With DFT (LDA), we obtain for Ta (space group Im3̄m, cubic) a unit cell volume (2 atoms) of 34.42 Å³.